DFT results

With PBEsol, we obtain for SiGeO4 in No. 216 (remark: doubtful: two programs disagree under PBEsol) a unit-cell volume of 453.7 Å³ and a number of formula units Z of 4.

Calculations on Na2GeO3 in No. 36 with SOGGA yield a cell volume (Z = 4) of 332.5 Å³.

Calculations on ScY2AlGaN5 in No. 8 with SOGGA yield a unit cell volume of 273.4 Å³, a number of atoms in the cell of 20 and a volume per atom of 13.67 Å³.

Calculations on La4Cu6MnS10 in P-1 with r2SCAN+D3 (remark: D3 may have made this false) yield a unit cell volume (21 atoms) of 399.2 Å³.

With r2SCAN+D3(BJ), we obtain for Ti3S2Se4 in No. 164 a volume of the conventional unit cell of 188.3 Å³ and a number of formula units Z of 1.

With PET-OMat-S (machine-learned potential), we obtain for In3Ga2Al3P7N in No. 8 a cell volume V (32 atoms) of 682.0 Å³.

With r2SCAN, we obtain for Ag2HgGeSe2Te2 in No. 5 a unit cell volume (Z = 2) of 470.8 Å³.

With PET-OMat-S (machine-learned potential), we obtain for BiFeO2S in No. 99 a unit cell volume (5 atoms) of 84.49 Å³.

Calculations on Cs6NaBiTe in P-6 with PBE yield a unit cell volume of 568.2 Å³, a number of formula units Z of 1 and a volume per atom of 63.13 Å³.

With r2SCAN, we obtain for HfZr2NiCu2Al3 in No. 38 a cell volume V (18 atoms) of 290.0 Å³.

With r2SCAN, we obtain for Au3Sn in No. 59 a cell volume of 153.1 Å³, a number of atoms in the cell of 8 and a volume per atom of 19.13 Å³.

With r2SCAN+rVV10, we obtain for LiSrAs in No. 189 a cell volume V (9 atoms) of 213.8 Å³.

Calculations on BaUO3 in No. 62 with r2SCAN+rVV10 yield a volume of the unit cell of 341.2 Å³ and a number of atoms in the cell of 20.

With PBE, we obtain for Pb2IF3 in No. 164 a cell volume (6 atoms) of 128.8 Å³ and a volume per atom of 21.46 Å³.

With r2SCAN, we obtain for HfNbN2 in No. 5 a cell volume V (32 atoms) of 357.7 Å³ and a volume per atom of 11.18 Å³.

Calculations on Tl2BaPtO4 in No. 119 with r2SCAN yield a volume of the unit cell (16 atoms) of 283.3 Å³.

With PBEsol, we obtain for Sn in No. 220 a cell volume of 321.8 Å³, a number of atoms in the cell of 12 and a volume per atom of 26.82 Å³.

With BEEF-vdW, we obtain for PtSSe in No. 164 (remark: doubtful: it relaxed to a cell whose proportions differ from the given one's by over 8%) a unit cell volume of 278.4 Å³, a number of formula units Z of 4 and a volume per atom of 23.20 Å³.

Calculations on RbZn4P2As in P4/mmm with PBEsol yield a unit cell volume of 165.5 Å³, a number of atoms in the cell of 8 and a volume per atom of 20.69 Å³.

Calculations on La3Al5O12 garnet with r2SCAN yield a conventional cell volume of 1904 Å³ and a number of atoms in the cell of 160.

Calculations on Cu5Ag5Sn2 in No. 47 with SevenNet-0 (machine-learned potential) yield a unit cell volume (Z = 1) of 196.7 Å³.

With PBEsol, we obtain for LaAlTa2O8 in No. 44 a cell volume V (Z = 2) of 313.4 Å³.

Calculations on Mg3ScN3 in R-3m with r2SCAN yield a unit cell volume (hexagonal axes, Z = 6) of 533.4 Å³ and a volume per atom of 12.70 Å³.

Calculations on Sr2CrTaO6 in Fm-3m with r2SCAN+U yield a unit cell volume (40 atoms) of 492.0 Å³.